[r²SCAN+U+rVV10] manganese fluoride (Mn3F8) (space group Cc): layer exfoliation energy = 13.9 meV/Å^2, energy of exfoliation = 45 meV per atom, ionization potential of the 2D sheet = 7.53 eV, electron affinity EEA of the free-standing monolayer = 6.22 eV
[r²SCAN+U] barium cobalt oxide (BaCoO3) (space group Cmcm): E above hull = 122 meV per atom, volumetric mass density = 5.36 g/cm³; vs experiment: BaCoO3 (BaNiO3 type, P63/mmc): density 6.1 g/cm³